Calculations on Cu5HgSn2Te4Se4 (#111) (spin-orbit: if heavy) with Eliashberg theory (on r2SCAN's linear response, with PBEsol's spin-orbit correction) yield an isotropic Eliashberg Tc (r2SCAN, SOC-corrected where applicable) of 0.0 K, a superconducting transition temperature from anisotropic Eliashberg theory in r2SCAN, including any correction for spin-orbit coupling of 0.0 K, a λep (r2SCAN, with any SOC correction) of 0.13, an ω_log (r2SCAN, with any SOC correction) of 8.4 meV, a linear specific heat coefficient γel (r2SCAN, incl. any SOC correction) of 13.31 mJ/(mol K²) and a λep⟨(ħω)²⟩ in r²SCAN, including any correction for spin–orbit coupling of 24 meV².